{"compound": "(102)-oriented tetragonal Cu₂AgSbSe₄ surface", "space_group": "I4̄2m", "method": "r2SCAN+rVV10", "surface energy [J/m2]": 0.43}
{"compound": "(101)-oriented tetragonal ordered Hf₀.₅Ti₁.₅Mn surface", "space_group": "P4/mmm", "system": "5.7 Å film", "method": "PBEsol+DMFT", "largest lasting moment of a d shell in the paramagnet [μB]": 3.084, "largest instantaneous moment of a d shell [μB]": 3.364}
{"compound": "triclinic Zn₂Cr₅P₆O₂₄", "space_group": "P1̄", "method": "r2SCAN+U", "energy above hull [meV/atom]": 0.0, "density [g/cm³]": 3.95}
{"compound": "triclinic C₁₈H₂₄N₆O₆S₂", "space_group": "P1̄", "method": "r2SCAN+rVV10", "theoretical band gap [eV]": 3.15}
{"compound": "monoclinic RhBa₂", "space_group": "C2/m", "method": "r2SCAN+rVV10", "net magnetic moment [μB/atom]": 0.05}
{"compound": "PuIrSn", "space_group": "P-62m", "method": "r2SCAN", "resistivity times mean free path along worst axis [×10⁻¹⁶ Ω m²]": 105}
{"compound": "NiV2Te2O10", "space_group": "P-1", "method": "r2SCAN+U", "shear modulus [GPa]": 56.3, "Young's modulus [GPa]": 132, "Poisson ratio": 0.18, "density [g/cm³]": 5.35, "hydrostatic bulk modulus [GPa]": 65.4, "universal anisotropy index": 0.57}
{"compound": "hexagonal Bi₂Si₃O₉", "space_group": "P6₃/m", "system": "point defect As(Si), in the growth that favours it most", "method": "r2SCAN with HSE06 band edges", "formation energy with Fermi level at valence band top (charge +1) [eV]": -1.67, "formation energy with Fermi level at valence band top (charge 0) [eV]": 1.87, "formation energy with Fermi level at valence band top (charge -1) [eV]": 4.51}
{"compound": "triclinic (C₄H₄N₂)(C₆H₂O₂F₄)", "space_group": "P1̄", "method": "r2SCAN+rVV10 shifted to the HSE06 gap", "refractive index at long wavelengths": 1.71, "electronic permittivity": 2.91, "refractive index at 589 nm": 1.75, "birefringence at long wavelengths": 0.331, "birefringence at 589 nm": 0.366, "Abbe number": 23}
{"compound": "orthorhombic SnZnCa₂O₅", "space_group": "Cmc2₁", "method": "r2SCAN", "isochoric specific heat at 298 K [J/(g K)]": 0.522}
{"compound": "orthorhombic copper germanium selenide", "method": "PBEsol", "lowest optical phonon at the zone centre (negative if imaginary) [cm⁻¹]": 51.69}
{"compound": "cubic AgFe₄Ta", "space_group": "F4̄3m", "method": "r2SCAN", "sizes of spin moments (with spin-orbit coupling, Ta) [μB]": 0.89, "sizes of spin moments (with spin-orbit coupling, Fe) [μB]": 2.55, "net spin moment (with spin-orbit coupling) [μB per formula unit]": 8.50}
{"compound": "orthorhombic Ga₂Mg₄Ba", "space_group": "Cmmm", "method": "r2SCAN", "quadrupole coupling size (Ga) [MHz]": 15.7, "highest NQR line (Ga) [MHz]": 7.85}
{"compound": "tetragonal Sn₃CuPt₄La₂", "space_group": "P4̄m2", "method": "r2SCAN", "absorption of a small sphere in water (400 to 700 nm) [μm²/μm³]": 21, "absorption of a small sphere in water (700 to 1350 nm) [μm²/μm³]": 7.3}
{"compound": "(010)-oriented thortveitite-type calcium pyroarsenate surface", "space_group": "C2/m", "system": "Ca-terminated, with 2 O beneath, from the bulk band edges", "method": "r2SCAN", "surface electron affinity [eV]": 1.78}
{"compound": "melanothallite (Cu₂OCl₂)", "method": "PBEsol+DMFT", "largest lasting moment of a d shell in the paramagnet [μB]": 0.822, "largest instantaneous moment of a d shell [μB]": 0.919}
{"compound": "tetragonal Ru₅MoSc₂B₂", "space_group": "P4/mbm", "method": "r2SCAN", "mean interband ε2 from 800 to 2500 nm": 29}
{"compound": "trigonal Mg₂BaSb₂", "space_group": "P3̄m1", "system": "point defect Sbᵢ", "method": "r2SCAN+rVV10 with HSE06 band edges", "transition level above valence band (+3/+2) [eV]": 0.19, "transition level below conduction band (+3/+2) [eV]": 1.17, "transition level above valence band (+2/+1) [eV]": 0.42, "transition level below conduction band (+2/+1) [eV]": 0.94}
{"compound": "orthorhombic Zr₄MgSc₂", "space_group": "Cmmm", "method": "r2SCAN", "unscreened plasma energy of free electrons [eV]": 2.84, "least unscreened plasma energy over polarisations [eV]": 1.93, "lowest plasmon [eV]": 14.34, "plasmonic quality −ε1/ε2 at 633 nm": 0.15, "sunlight absorbed by an opaque piece [%]": 39, "daylight through a 10 nm film [%]": 24}
{"compound": "NbSeS", "space_group": "P63mc", "method": "r2SCAN+rVV10", "gap slope with pressure [meV/GPa]": -27.7, "theoretical gap slope with log volume [eV]": 0.97, "theoretical least direct gap slope with log volume [eV]": 0.46, "log moment slope with log volume": 0.90, "hydrostatic bulk modulus [GPa]": 35.1}
{"compound": "Sr2AgF6", "space_group": "P-1", "method": "r2SCAN", "gap slope with pressure [meV/GPa]": 4.0, "theoretical gap slope with log volume [eV]": -0.23, "theoretical least direct gap slope with log volume [eV]": 2.85, "log moment slope with log volume": 0.15, "hydrostatic bulk modulus [GPa]": 57.9}
{"compound": "monoclinic BiTl₂Ag₃O₆", "space_group": "C2/m", "system": "+0.8% biaxial strain in the (100) plane", "method": "HSE06", "remark": "without LO-TO splitting", "highest zone-center phonon frequency [cm-1]": 546}
{"compound": "orthorhombic AgPt₅Pd₃", "space_group": "Imm2", "method": "SevenNet-l3i5 (machine-learned potential)", "bulk modulus [GPa]": 196}
{"compound": "Pb3O4", "space_group": "P42/mbc", "system": "electrons", "method": "HSE06 + SOC", "highest power factor over relaxation time (300 K) [×10¹⁰ W/(m K² s)]": 2.4, "highest power factor over relaxation time (600 K) [×10¹⁰ W/(m K² s)]": 6.6, "highest power factor over relaxation time (900 K) [×10¹⁰ W/(m K² s)]": 12}